Within r²SCAN, CoGe (P21/c) is found to have a crystallographic density D$_{x}$ of 8.87 g/cm3, an energy relative to competing phases of 120 meV/atom, a crystal binding energy relative to isolated atoms of 4.29 eV/atom and a density of states at the Fermi level of 0.07 per eV per atom. Experiment gives CoGe (Ni3Sn4 type, C2/m) a density of 8.24 g/cm³ (pycnometric). HfTiRuRh (F-43m) was studied in r²SCAN, where its imaginary part of the dielectric constant due to interband transitions at 0.5 eV equals 69, its imaginary part of the dielectric constant due to interband transitions at 0.75 eV equals 33, its imaginary part of the dielectric constant due to interband transitions at 1 eV equals 22, its imaginary part of the dielectric constant due to interband transitions at 1.25 eV equals 22, its imaginary part of the dielectric constant due to interband transitions at 1.5 eV equals 22 and its imaginary part of the dielectric constant due to interband transitions at 2 eV equals 14. P2/c ScTaO4(010) on I41/a BaWO4(101) was studied in r2SCAN+rVV10 with HSE06 band edges, where its valence band step from BaWO$_{4}$ to ScTaO$_{4}$ equals 0.00474 eV and its conduction band step from BaWO$_{4}$ to ScTaO$_{4}$ equals -0.419 eV. NiPt9Ga2 (P4/mmm) was studied in r²SCAN, where its (ρλ)_max (worst transport axis) equals 17.4 ×10⁻¹⁶ Ω m². The neutral point defect V$_{P}$ in lanthanum magnesium phosphide La$_{6}$Mg$_{23}$P (Fm-3m, #225) (phosphorus-rich environment) was studied in r²SCAN, where its E$_{f}$ equals 4.2 eV. Within r²SCAN, Ti3Nb2MoB4 (Amm2) is found to have a G of 167.6 GPa and an elastic modulus of 404 GPa. Within r2SCAN+rVV10, tetragonal LaOF(100) on C-type Pr$_{2}$O$_{3}$(110) is found to have a work of separation of 2.21 J/m², a shortest interfacial contact distance of 2.31 Å and an interfacial dipole shift of 0.191 eV. The (0 1 1) face of strontium indium selenide SrIn$_{2}$Se$_{4}$ (Fddd, #70) (outermost layer 4 Se, subsurface In, In and Sr, from the bulk band edges) was studied in r2SCAN+rVV10, where its surface ionization potential (IP) equals 6.3 eV. Within r²SCAN, 19H-SiC (P3m1, #156) (remark: signs depend on the cell's orientation) is found to have an electronic term of the EO tensor element r$_{51}$ of 0.52 pm/V, an electronic term of the EO tensor element r$_{13}$ of 0.54 pm/V and an electronic term of the EO tensor element r$_{22}$ of -0.12 pm/V. Within r²SCAN, Sr$_{2}$Au$_{4}$ZnSn$_{3}$ intermetallic (P-4m2, #115) is found to have a hyperbolic window width of 0.00 eV and an average interband ε₂ between 800 and 2500 nm of 27. LaZrAl4 (F-43m) was studied in r²SCAN, where its ratio of absorption cross-section to particle volume for a small sphere suspended in water at wavelengths of 400 to 700 nm equals 10 μm²/μm³ and its ratio of absorption cross-section to particle volume for a small sphere suspended in water at wavelengths of 700 to 1350 nm equals 3.2 μm²/μm³. Within r2SCAN+U, the copper magnesium nickel oxide CuMg$_{6}$Ni$_{11}$O$_{18}$ (P-1, #2) is found to have a crystallographic density D$_{x}$ of 5.73 g/cm3 and an energy relative to competing phases of 17 meV/atom. Within r2SCAN with HSE06 band edges, the point defect Co$_{Cu}$ in Cu$_{2}$CdGeSe$_{2}$S$_{2}$ (C2, #5) (at the defect's most favorable μ limit) (remark: further charges may be stable) is found to have an E$_{form}$ at the VBM (q = +1) of -0.06 eV, an E$_{form}$ at the VBM (q = 0) of 0.84 eV and an E$_{form}$ at the VBM (q = -1) of 2.87 eV. Ca2MgIr3Ge4 (P-4m2) was studied in r²SCAN, where its mean Ca Bader volume equals 13.4 Å3, its mean Mg Bader volume equals 5.8 Å3, its mean Ir Bader volume equals 26.0 Å3 and its mean Ge Bader volume equals 18.9 Å3. Within GGA-PBEsol, the barium tungsten oxide Ba$_{3}$W$_{2}$O$_{9}$ (R-3m, #166) (remark: without LO-TO splitting) is found to have a highest Γ-point phonon frequency of 860 1/cm. Ba$_{2}$ZnCd intermetallic (P4/mmm, #123) was studied in GGA-PBEsol, where its ρ(300 K) equals 25 μΩ-cm.